First-principles data

[r2SCAN] tetragonal YRhIrGe2 (space group P4/nmm): interband ε2 (3 eV) = 10, interband ε2 (5 eV) = 8.0